First-principles data

Crystal; Space group; Functional; Result
monoclinic Cu2InScO4; P2/m; PET-OMAD-S (machine-learned potential); unit cell volume (8 atoms) 105.1 Å³
InGa2B2P5; R3m; HSE; conventional cell volume (hexagonal axes, 30 atoms) 530.3 Å³
monoclinic MgZrGa6; Cm; r²SCAN; unit cell volume (Z = 6) 827.8 Å³
cubic cesium lead iodide (CsPbI3); Pm-3m; BLYP; "unit cell volume 283.8 Å³; number of atoms in the cell 5"
rhombohedral Ni4SnAs10; R3m; GGA-PBE; volume of the conventional unit cell (hexagonal axes, Z = 3) 922.5 Å³
monoclinic SnGe3Te4; Cm; GGA-PBEsol; "cell volume 435.7 Å³; number of formula units Z 2"
spinel zinc thiochromite; -; MS2; cell volume V (56 atoms) 994.6 Å³
Ni2TiSi2O8; C2/m; r2SCAN+U; "cell volume 255.8 Å³; number of atoms in the cell 26"
orthorhombic BiSbS3; Pnma; r2SCAN+rVV10; "cell volume 496.2 Å³; number of atoms in the cell 20"
tetragonal RuMo; P4/mmm; SevenNet-l3i5 (machine-learned potential); "conventional cell volume 29.77 Å³; number of formula units Z 1"
tetragonal CsRhSn4; I4/mcm; GGA-PBE; "unit cell volume 790.3 Å³; number of formula units Z 4"
hexagonal Fe3Sn; P6_3/mmc; OFR2; cell volume V (Z = 2) 108.8 Å³
rock-salt BaSe; Fm-3m; r²SCAN; cell volume V (Z = 4) 293.7 Å³
trigonal praseodymium(III) oxide (Pr2O3); P-3m1; r²SCAN; volume of the conventional unit cell (5 atoms) 76.23 Å³
InPb; P4/mmm; SevenNet-0 (machine-learned potential); "volume of the conventional unit cell 59.95 Å³; number of atoms in the cell 2; volume per atom 29.98 Å³"
MnP-type platinum monogermanide; Pnma; GGA-PBE; unit cell volume (8 atoms) 134.7 Å³